First-principles data

TiPtAl2 (#123) by PBEsol+DMFT -> electronic specific heat coefficient 5.500 mJ/(mol K²)
U3Ni4P4 (#71) by DFT-r2SCAN -> energy above hull (E_hull) 22 meV per atom, cohesive energy 5.37 eV atom⁻¹, electronic density of states at the Fermi level N(E_F) 0.90 per eV per atom, Sommerfeld parameter γ from the bare DOS at E_F 23.3 mJ/(mol K²), crystal density 10.22 g/cm^3, ΔH_f (incl. SOC) -0.959 eV atom⁻¹